When NaGaO2 [Pna21] is calculated with r²SCAN, the cell volume V (16 atoms) is 209.6 Å³.
When CuAu-ordered GaAlAs2 [P-4m2] is calculated with GFN1-xTB (tight binding), the cell volume V is 91.21 Å³, the number of formula units Z is 1 and the volume per atom is 22.80 Å³.
We ran r²SCAN+D3(BJ)-ATM on P2O2Te [I4/mmm] and found that its cell volume V (Z = 2) is 140.9 Å³.
We ran PET-OMat-S (machine-learned potential) on Rb3ErV2O8 [P-3m1] (remark: not the ground state) and found that its cell volume V (Z = 1) is 253.7 Å³ and its volume per atom is 18.12 Å³.
When Mg2Bi2S4BrCl [Cm] is calculated with r²SCAN+D4, the cell volume V is 462.6 Å³, the number of atoms in the cell is 20 and the volume per atom is 23.13 Å³.
When RbKTi4W10Bi2 [P4mm] is calculated with r²SCAN+rVV10, the cell volume V (18 atoms) is 379.6 Å³ and the volume per atom is 21.09 Å³.
We ran r²SCAN+rVV10 on Ba2TeSe [R3m] and found that its cell volume V (hexagonal axes) is 473.8 Å³ and its number of formula units Z is 3.
We ran GGA-PBE on matlockite-type SrFCl and found that its cell volume V is 122.7 Å³ and its number of formula units Z is 2.
We ran r²SCAN on Li2PtSb [F-43m] and found that its cell volume V is 251.2 Å³ and its number of atoms in the cell is 16.
When AgHg2AlS4 [I-42m] is calculated with r²SCAN+rVV10, the cell volume V is 370.7 Å³ and the number of formula units Z is 2.
We ran RPBE+D3 on In [P6/mmm] and found that its cell volume V is 28.30 Å³ and its number of atoms in the cell is 1.
We ran PET-OMAD-S (machine-learned potential) on Ga4N2PAs [I-42m] and found that its cell volume V is 253.8 Å³ and its number of formula units Z is 2.
We ran r²SCAN on TaCoCuAl4 [P4/mmm] and found that its cell volume V is 101.9 Å³ and its number of atoms in the cell is 7.
We ran r²SCAN on La4RhAl12 [Im-3m] and found that its cell volume V is 708.2 Å³ and its number of atoms in the cell is 34.
When CuIn2PSe2 [I-4m2] is calculated with r²SCAN+rVV10, the cell volume V (12 atoms) is 295.8 Å³ and the volume per atom is 24.65 Å³.
We ran LDA on Al3PNSb [P3m1] and found that its cell volume V (Z = 2) is 223.1 Å³.
We ran PET-OMat-S (machine-learned potential) on VNbC2 [R-3m] and found that its cell volume V (hexagonal axes) is 123.0 Å³, its number of formula units Z is 3 and its volume per atom is 10.25 Å³.
We ran r²SCAN on SrYAg [I4mm] and found that its cell volume V is 191.8 Å³ and its number of atoms in the cell is 6.
When Ba2CaReS6 [I4/m] is calculated with GGA-PBEsol, the cell volume V is 478.0 Å³ and the number of atoms in the cell is 20.
When tetragonal LaNbO4 is calculated with PET-MAD-S 1.6+D3(BJ) (machine-learned potential), the cell volume V (24 atoms) is 335.1 Å³.
When La2YGa2 [P4/mbm] is calculated with r²SCAN, the cell volume V is 287.0 Å³, the number of formula units Z is 2 and the volume per atom is 28.70 Å³.
We ran GGA-PBEsol on BaCaY4O8 [F-43m] and found that its cell volume V (56 atoms) is 918.5 Å³.
When Tl2Ga2S3Se [R3m] is calculated with rVV10, the cell volume V (hexagonal axes, 24 atoms) is 635.9 Å³.
We ran r²SCAN on HgZnTe2 [P3m1] and found that its cell volume V is 127.0 Å³ and its number of atoms in the cell is 4.